Calculated properties

| Compound | Symmetry | Case | Theory | Remark | Surface energy [J/m²] |
|---|---|---|---|---|---|
| (112) As2CsTe4 surface | P-1, triclinic | - | r2SCAN+rVV10 | perhaps lowered by a distortion | 0.2 |
| SrCu2O2 | I41/amd | (100) surface, ending in half a plane of Cu over SrCuO2 | DFT-r2SCAN | - | 0.8 |
| (201) Ag8Ga6HgMg16PbS32 surface | P-42m, tetragonal | - | DFT-r2SCAN | - | 0.6 |
| Ag2HgSiSe3S | Cm | (010) surface | r2SCAN+rVV10 | - | 0.5 |